DFT results

DFT-r2SCAN predicts that Mg5Ta2Zr2 (Immm) has a unit-cell volume of 384.1 Å³, a number of atoms in the cell of 18 and a volume per atom of 21.34 Å³.